Calculated properties

r²SCAN+rVV10 run on hexagonal Ba2SrI6 (barium strontium iodide) [P-62m, no. 189] finished: volume of the unit cell (9 atoms) = 358.1 Å³
r²SCAN run on Cd6InSb [I4/mmm] finished: volume of the unit cell (Z = 2) = 385.9 Å³, volume per atom = 24.12 Å³
PET-MAD-S 1.6 (machine-learned potential) run on ZnTe [Pnma] (remark: doubtful: it relaxed to a cell whose proportions differ from the given one's by over 8%) finished: volume of the unit cell (Z = 4) = 232.6 Å³, volume per atom = 29.08 Å³
GGA-PBE run on TlNaO [P4/nmm] finished: volume of the unit cell = 130.0 Å³, number of atoms in the cell = 6
r²SCAN+U run on BaCuFeF6 [P21/c] finished: volume of the unit cell = 503.3 Å³, number of formula units Z = 4, volume per atom = 13.98 Å³
r²SCAN run on orthorhombic Ti7MoN8 (titanium molybdenum nitride) [Cmmm, no. 65] finished: volume of the unit cell = 305.6 Å³, number of formula units Z = 2
r²SCAN+rVV10 run on monoclinic ordered OsTe1.5Se0.5 [P21, no. 4] finished: volume of the unit cell = 251.9 Å³, number of atoms in the cell = 12
r²SCANh run on trigonal TlIn6Al8IrO24 [P-3m1, no. 164] finished: volume of the unit cell (Z = 1) = 430.0 Å³
GGA-PBEsol run on K2CuAuI6 [I4/mmm] finished: volume of the unit cell (Z = 2) = 736.1 Å³
r²SCAN run on rhombohedral ordered In0.25Al0.75P0.5Sb0.5 [R3m, no. 160] finished: volume of the unit cell (hexagonal axes, 24 atoms) = 626.6 Å³
SevenNet-l3i5 (machine-learned potential) run on monoclinic CuNi3Sn2Sb (copper nickel tin antimonide) [Cm, no. 8] finished: volume of the unit cell = 238.2 Å³, number of atoms in the cell = 14
GGA-PBEsol run on monoclinic Li2BaSrP2 (lithium barium strontium phosphide) [C2/m, no. 12] finished: volume of the unit cell = 276.6 Å³, number of formula units Z = 2
r²SCAN run on orthorhombic Y2ScZn intermetallic [Imm2, no. 44] finished: volume of the unit cell = 206.0 Å³, number of formula units Z = 2
r²SCAN+rVV10 run on rhombohedral Al2BiSb (aluminum bismuth antimonide) [R3m, no. 160] finished: volume of the unit cell (hexagonal axes) = 365.5 Å³, number of formula units Z = 3
r²SCAN run on tetragonal ScTaTiFe3 intermetallic [I4/mmm, no. 139] finished: volume of the unit cell = 332.4 Å³, number of atoms in the cell = 24
r²SCAN run on orthorhombic FeB4 (iron boride) [Pnnm, no. 58] finished: volume of the unit cell (10 atoms) = 71.10 Å³